{"compound": "Zr₁₀Ga₃Bi₃", "space_group": "P6̄2m, No. 189", "method": "r²SCAN", "elastic modulus c11 [GPa]": 194, "elastic modulus c12 [GPa]": 101, "elastic modulus c13 [GPa]": 50.2, "elastic modulus c33 [GPa]": 206, "elastic modulus c44 [GPa]": 49.3}
{"compound": "Y₂ScAl", "space_group": "Imm2, No. 44", "method": "r²SCAN", "G [GPa]": 38.3, "Young's modulus [GPa]": 93.2, "Poisson coefficient": 0.22, "theoretical density [g cm⁻³]": 3.94, "bulk modulus B [GPa]": 54.7, "Ranganathan–Ostoja-Starzewski anisotropy index": 0.80}
{"compound": "Rb₂U₃O₈(TeO₃)₂", "space_group": "P1̄, No. 2", "method": "r²SCAN", "elastic modulus c11 [GPa]": 123, "elastic modulus c12 [GPa]": 19.0, "elastic modulus c13 [GPa]": 18.7, "elastic modulus c22 [GPa]": 38.2, "elastic modulus c23 [GPa]": 23.8, "elastic modulus c33 [GPa]": 46.5}
{"compound": "Hf₃C₂O", "space_group": "C2/m, No. 12", "method": "r²SCAN", "interband imaginary permittivity ε″ at 0.5 eV": 48, "interband imaginary permittivity ε″ at 0.75 eV": 31, "interband imaginary permittivity ε″ at 1 eV": 34, "interband imaginary permittivity ε″ at 1.25 eV": 25, "interband imaginary permittivity ε″ at 1.5 eV": 12, "interband imaginary permittivity ε″ at 2 eV": 7.4}
{"compound": "K₂NpPuSe₄", "space_group": "P2/m, No. 10", "method": "r2SCAN+rVV10", "E_above_hull [meV/atom]": 0.0, "cohesive energy per atom [eV atom⁻¹]": 4.49, "theoretical density [g cm⁻³]": 6.03, "energy of formation including the spin-orbit interaction [eV atom⁻¹]": -1.792}
{"compound": "ordered Hf₀.₂Ti₀.₈S₂", "space_group": "C2/m, No. 12", "method": "r2SCAN+rVV10", "computed min. direct gap [eV]": 0.425}
{"compound": "VIrGa", "space_group": "Cmcm, No. 63", "method": "r²SCAN", "V 3d PDOS at EF (states/eV/V atom)": 0.92, "Ir 5d PDOS at EF (states/eV/Ir atom)": 0.33, "Ga 4s PDOS at EF (states/eV/Ga atom)": 0.020, "Ga 4p PDOS at EF (states/eV/Ga atom)": 0.12}
{"compound": "Ir₂RhAl₈", "space_group": "Immm, No. 71", "method": "PET-OMat-S (machine-learned potential)", "Hill-averaged shear modulus GH [GPa]": 66.01, "E_Hill [GPa]": 172.3, "Poisson's ratio (Hill)": 0.305, "polycrystalline P-wave velocity [km s⁻¹]": 5.805, "isotropic aggregate VS [km s⁻¹]": 3.073, "Debye temperature ΘD from the average sound velocity [K]": 412.9}
{"compound": "CuAsO₄", "space_group": "I4̄, No. 82", "method": "GGA-PBEsol", "remark": "without LO-TO splitting", "highest optical phonon frequency at Γ [cm-1]": 768}
{"compound": "V₅P₂N", "space_group": "Pbam, No. 55", "method": "r²SCAN", "small-sphere absorption in water over the 400–700 nm range [μm²/μm³]": 12, "small-sphere absorption in water over the 700–1350 nm range [μm²/μm³]": 3.5}
{"compound": "MgHfAg₄", "space_group": "Cmmm, No. 65", "method": "GGA-PBEsol", "lowest q = 0 optical phonon frequency ν_opt (minus sign if imaginary) [cm-1]": 26.65}
{"compound": "yttrium oxyselenide", "space_group": "P3̄m1, No. 164", "method": "HSE06", "computed band gap [eV]": 3.18}